DFT results

Ta₅FeRu₄ in P4/mmm was studied in r²SCAN, where its real part of the dielectric function at 633 nm equals 8.3 and its absorptive part ε2 of the complex permittivity for 633 nm light equals 22.

Ga₁₄AlSn in P4/mmm was studied in r²SCAN, where its real part of the dielectric function at 633 nm equals -61 and its absorptive part ε2 of the complex permittivity for 633 nm light equals 19.

Within r²SCAN, La₄Y₃Mg in P4/mmm is found to have a real part of the dielectric function at 633 nm of -6.0 and an absorptive part ε2 of the complex permittivity for 633 nm light of 20.

Within r²SCAN, La₃InGe₂ in Immm is found to have a real part of the dielectric function at 633 nm of 4.0 and an absorptive part ε2 of the complex permittivity for 633 nm light of 17.